First-principles data

compound	symmetry	method	result
Ta2WRh9	P4/mmm	DFT-r2SCAN	Ta 5d contribution to N(EF) in states per eV per Ta atom 0.15; W 5d contribution to N(EF) in states per eV per W atom 0.25; Rh 4d contribution to N(EF) in states per eV per Rh atom 0.52
La₅Au₂N₂	No. 46	r2SCAN+rVV10	La 5d contribution to N(EF) in states per eV per La atom 0.81; La 4f contribution to N(EF) in states per eV per La atom 0.070; Au 5d contribution to N(EF) in states per eV per Au atom 0.075; N 2p contribution to N(EF) in states per eV per N atom 0.063
MgFePt₆	No. 123	DFT-r2SCAN	Fe 3d contribution to N(EF) in states per eV per Fe atom 0.36; Pt 5d contribution to N(EF) in states per eV per Pt atom 0.78
Th2Ni17-type Yb₂Fe₁₇	-	DFT-r2SCAN	Yb 5d contribution to N(EF) in states per eV per Yb atom 0.39; Yb 4f contribution to N(EF) in states per eV per Yb atom 2.88; Fe 3d contribution to N(EF) in states per eV per Fe atom 0.47
CrFe₃Rh₁₂	No. 123	DFT-r2SCAN	Cr 3d contribution to N(EF) in states per eV per Cr atom 0.83; Fe 3d contribution to N(EF) in states per eV per Fe atom 0.44; Rh 4d contribution to N(EF) in states per eV per Rh atom 0.82
CaLa₂P₂	No. 127	r2SCAN+rVV10	Ca 3d contribution to N(EF) in states per eV per Ca atom 0.25; La 5d contribution to N(EF) in states per eV per La atom 0.46; La 4f contribution to N(EF) in states per eV per La atom 0.049; P 3p contribution to N(EF) in states per eV per P atom 0.051
Sc₆Ir₇Ga₁₆	No. 225	DFT-r2SCAN	Sc 3d contribution to N(EF) in states per eV per Sc atom 0.95; Ir 5d contribution to N(EF) in states per eV per Ir atom 0.42; Ga 4s contribution to N(EF) in states per eV per Ga atom 0.063; Ga 4p contribution to N(EF) in states per eV per Ga atom 0.29
Sr₂Ca₆Mn₈O₂₁	No. 1	r2SCAN+U	Sr 4d contribution to N(EF) in states per eV per Sr atom 0.018; Ca 3d contribution to N(EF) in states per eV per Ca atom 0.006; Mn 3d contribution to N(EF) in states per eV per Mn atom 0.22; O 2p contribution to N(EF) in states per eV per O atom 0.073